First-principles data

- Cu8PdPt (P4/m): r2SCAN+SOC cell volume V 122.6 Å³, number of atoms in the cell 10
- CeTeF (P4/nmm, #129): MS-B86bl cell volume V 137.9 Å³, number of atoms in the cell 6
- Nb₂CoIr (Pmn2₁, #31): r2SCAN cell volume V (Z = 2) 122.5 Å³
- In₂AlSb₃ (Imm2, #44): MACE-MPA-0 (machine-learned potential) cell volume V 406.0 Å³, number of atoms in the cell 12
- CsBiGeS₄ (P2₁/c, #14): PBE+D3 cell volume V 788.2 Å³, number of atoms in the cell 28
- La₂Zr₂O₅S₂ (I4/mmm, #139): r2SCAN cell volume V (Z = 2) 396.0 Å³
- BaSrCd₂Zn₂N₄ (Amm2, #38): PET-MAD-S 1.6 (machine-learned potential) cell volume V 353.9 Å³, number of formula units Z 2
- Ba₂Rh₁₂Sb₇ (P6̄, #174): r2SCAN cell volume V 399.4 Å³, number of atoms in the cell 21